DFT results

Task: estimate the HSEsol result for ZnCd$_{3}$Sb$_{4}$P$_{4}$ (space group P1) (remark: doubtful: it includes the strain energy of another functional's geometry).
Answer: mixing energy relative to CdSbP and ZnSbP in the C2 structure -1.142 meV per atom